CuLiTe(331) surface (F-43m) was studied in r2SCAN, where its surface energy equals 0.6 J/m².
Within r2SCAN, BeCo (Pm-3m) is found to have a magnetic moment per atom of 0.2 μB per atom.
Within LDA, Tl3AsSeS2 (Cm) is found to have a mh* (harmonic average over directions) of 0.540 m0, a modulus of rigidity (Hill average) of 11.27 GPa, a Young's modulus (Voigt–Reuss–Hill average) of 30.21 GPa, a highest Γ-point phonon frequency of the simulation cell of 344.9 cm^-1, a Hill-averaged Poisson ratio of 0.340 and an aggregate compressional wave velocity VP of 2.452 km s⁻¹.
V2ZnMgO6 (Cm) was studied in r²SCAN+U, where its hole effective mass along b equals 1.7 m0 and its hole eff. mass (2° from c) equals 13 m0.